formula & symmetry & theory & remark & result \\
\hline
trigonal BaLaNi$_{2}$As$_{2}$ & No. 164 & MACE-MPA-0 (machine-learned potential) & - & volume of the conventional unit cell (6 atoms) 134.7 Å³ \\
hexagonal Mg$_{4}$Nb$_{2}$Se$_{9}$ & No. 176 & HSE06 hybrid DFT & - & volume of the conventional unit cell 711.4 Å³; number of atoms in the cell 30 \\
trigonal VBr$_{2}$ & No. 149 & r²SCAN+U & - & volume of the conventional unit cell 232.0 Å³; number of atoms in the cell 9; volume per atom 25.78 Å³ \\
orthorhombic GdSb$_{2}$ & No. 64 & r²SCAN+rVV10 & - & volume of the conventional unit cell 670.1 Å³; number of formula units Z 8; volume per atom 27.92 Å³ \\
PbBrF & P4/nmm & DFT (PBE) & - & volume of the conventional unit cell 147.3 Å³; number of formula units Z 2; volume per atom 24.55 Å³ \\
monoclinic TiSn$_{6}$O$_{8}$ & No. 14 & r2SCAN meta-GGA & - & volume of the conventional unit cell 524.7 Å³; number of atoms in the cell 30; volume per atom 17.49 Å³ \\
3R-MoTe2 & R3m & r²SCAN+rVV10 & - & volume of the conventional unit cell (hexagonal axes) 232.4 Å³; number of atoms in the cell 9 \\
zinc-blende GaAs & No. 216 & SG4 & - & volume of the conventional unit cell 180.4 Å³; number of atoms in the cell 8 \\
monoclinic NiZrTa$_{2}$O$_{8}$ & No. 3 & DFT (PBE) & - & volume of the conventional unit cell (12 atoms) 141.8 Å³ \\
BaCu2SiS4 & I-42m & r2SCAN meta-GGA & - & volume of the conventional unit cell 332.5 Å³; number of formula units Z 2 \\
hexagonal PaSi$_{2}$ & No. 191 & r2SCAN meta-GGA & - & volume of the conventional unit cell 55.32 Å³; number of formula units Z 1 \\
tetragonal La$_{2}$CoO$_{4}$ & No. 138 & r2SCAN meta-GGA & - & volume of the conventional unit cell (Z = 4) 386.4 Å³; volume per atom 13.80 Å³ \\
orthorhombic HgAs$_{2}$ & No. 33 & HSEsol & - & volume of the conventional unit cell 316.8 Å³; number of formula units Z 4 \\
cubic TiW$_{2}$ & No. 227 & r2SCAN meta-GGA & - & volume of the conventional unit cell 412.1 Å³; number of atoms in the cell 24 \\
rhombohedral Sr$_{5}$Cr$_{5}$O$_{14}$ & No. 166 & r²SCAN+U & - & volume of the conventional unit cell (hexagonal axes, 72 atoms) 905.8 Å³ \\
orthorhombic CrMo$_{2}$Ir$_{6}$Zn$_{3}$ & No. 65 & mBEEF & - & volume of the conventional unit cell (Z = 2) 326.4 Å³ \\
delafossite LaCuO$_{2}$ & - & PET-OMAD-S+D3(BJ) (machine-learned potential) & doubtful: it relaxed to a cell whose proportions differ from the given one's by over 8% & volume of the conventional unit cell (hexagonal axes, Z = 3) 207.9 Å³ \\
cubic U$_{3}$Si & No. 221 & DFT (PBEsol) & - & volume of the conventional unit cell 73.86 Å³; number of atoms in the cell 4 \\
rhombohedral BeCdZn$_{2}$Te$_{4}$ & No. 160 & DFT (PBEsol) & - & volume of the conventional unit cell (hexagonal axes, 24 atoms) 669.9 Å³; volume per atom 27.91 Å³ \\
Ti3Ir2NiIn2Al & Amm2 & PET-OMat-S (machine-learned potential) & - & volume of the conventional unit cell (Z = 2) 292.6 Å³ \\
trigonal SrTlO$_{6}$I & No. 149 & HSE06 hybrid DFT & - & volume of the conventional unit cell (Z = 1) 137.5 Å³ \\
hexagonal CuZr$_{2}$MoN$_{4}$ & No. 194 & r2SCAN meta-GGA & - & volume of the conventional unit cell 199.7 Å³; number of formula units Z 2; volume per atom 12.48 Å³ \\
antiperovskite Nd$_{3}$InC & - & r²SCAN+rVV10 & - & volume of the conventional unit cell 133.5 Å³; number of atoms in the cell 5 \\
CsCl-type TiCu & - & DFT (PBEsol) & - & volume of the conventional unit cell 27.86 Å³; number of formula units Z 1 \\